First-principles data

* Zr3NbC2N2 in R-3m: DFT-r2SCAN interband ε2 (0.5 eV) 52, interband ε2 (0.75 eV) 42, interband ε2 (1 eV) 16, interband ε2 (1.25 eV) 7.7, interband ε2 (1.5 eV) 4.0, interband ε2 (2 eV) 2.6